Simulation summary

Q: What does self-consistent phonons (a learned potential corrected by r²SCAN+rVV10, on DFT's structure as the potential relaxed it when warm) give for InSe (Pnnm)?
A: The temperature from which it is stable by SCPH in a potential corrected to r2SCAN is 0.0 K, the anharmonicity σ, without zero-point motion, at 600 K by SCPH in a potential corrected to r2SCAN is 0.36, the static frequency of the softest mode that doubles the cell at 600 K by SCPH in a potential corrected to r2SCAN is 24 cm⁻¹, the static frequency of the lowest optical mode at Γ at 600 K by SCPH in a potential corrected to r2SCAN is 35 cm⁻¹, the lowest static frequency in the superlattice at 600 K by SCPH in a potential corrected to r2SCAN is 24 cm⁻¹ and the vibrational entropy at 600 K by SCPH in a potential corrected to r2SCAN is 118.4 J/(mol K).

Q: What does self-consistent phonons (a learned potential corrected by r²SCAN, on DFT's structure as the potential relaxed it when warm) give for AgCd2GaS4 (Pmn21)?
A: The temperature from which it is stable by SCPH in a potential corrected to r2SCAN is 0.0 K, the anharmonicity σ, without zero-point motion, at 300 K by SCPH in a potential corrected to r2SCAN is 0.27, the static frequency of the softest mode that doubles the cell at 300 K by SCPH in a potential corrected to r2SCAN is 31 cm⁻¹, the static frequency of the lowest optical mode at Γ at 300 K by SCPH in a potential corrected to r2SCAN is 35 cm⁻¹, the lowest static frequency in the superlattice at 300 K by SCPH in a potential corrected to r2SCAN is 31 cm⁻¹ and the vibrational entropy at 300 K by SCPH in a potential corrected to r2SCAN is 282.4 J/(mol K).

Task: estimate the self-consistent phonons (a learned potential corrected by r²SCAN, on DFT's structure as the potential relaxed it when warm) result for CaAl2P2 (P63/mmc).
Answer: temperature from which it is stable by SCPH in a potential corrected to r2SCAN 0.0 K, anharmonicity σ, without zero-point motion, at 300 K by SCPH in a potential corrected to r2SCAN 0.18, static frequency of the softest mode that doubles the cell at 300 K by SCPH in a potential corrected to r2SCAN 41 cm⁻¹, static frequency of the lowest optical mode at Γ at 300 K by SCPH in a potential corrected to r2SCAN 68 cm⁻¹, lowest static frequency in the superlattice at 300 K by SCPH in a potential corrected to r2SCAN 41 cm⁻¹ and vibrational entropy at 300 K by SCPH in a potential corrected to r2SCAN 119.0 J/(mol K)